Calculations on SnSeS (Imma) with PBEsol yield a volume of the conventional unit cell of 594.6 Å³ and a number of formula units Z of 8.
Calculations on Zr2BC (R-3m) with r2SCAN yield a volume of the conventional unit cell (hexagonal axes) of 166.6 Å³, a number of atoms in the cell of 12 and a volume per atom of 13.88 Å³.
With r2SCAN, we obtain for HfNiIrGa (I-4m2) a volume of the conventional unit cell (8 atoms) of 118.0 Å³.
With PBEsol, we obtain for CaPtNiSi2 (I-4m2) a volume of the conventional unit cell of 160.4 Å³ and a number of atoms in the cell of 10.
With PBEsol, we obtain for CaMg2PAs (Cm) a volume of the conventional unit cell of 219.9 Å³ and a number of atoms in the cell of 10.
Calculations on La3Ni2N6 (I4/mmm) with r2SCAN yield a volume of the conventional unit cell of 293.0 Å³ and a number of atoms in the cell of 22.
Calculations on TaMo3 (Pm-3m) with r2SCAN yield a volume of the conventional unit cell (4 atoms) of 66.37 Å³.
With r2SCAN, we obtain for Pd2Au2Al (I4/mmm) a volume of the conventional unit cell (Z = 2) of 156.1 Å³.
With rVV10, we obtain for Ge2InSbTe5 (P3m1) a volume of the conventional unit cell of 283.7 Å³ and a number of atoms in the cell of 9.
With r2SCAN+rVV10+SOC, we obtain for Ba2SrLa3Ca6 (I4mm) a volume of the conventional unit cell of 1083 Å³, a number of atoms in the cell of 24 and a volume per atom of 45.12 Å³.
With r2SCAN+rVV10, we obtain for NiAs-type NiTe a volume of the conventional unit cell of 72.04 Å³ and a number of atoms in the cell of 4.
Calculations on BiTeBr (P21/m) with r2SCAN+D3(BJ) yield a volume of the conventional unit cell (Z = 2) of 216.4 Å³.
Calculations on RbNbBr3 (P6_3/mmc) with PBE yield a volume of the conventional unit cell of 319.3 Å³ and a number of formula units Z of 2.
Calculations on MoF5 (C2/c) with r2SCAN+rVV10 yield a volume of the conventional unit cell of 314.5 Å³, a number of formula units Z of 4 and a volume per atom of 13.10 Å³.
Calculations on In2Al2Sb2O7 (P-3m1) with HSE06 yield a volume of the conventional unit cell of 238.9 Å³ and a number of formula units Z of 1.
With r2SCAN, we obtain for LaRhTl (P-62m) a volume of the conventional unit cell of 213.4 Å³ and a number of formula units Z of 3.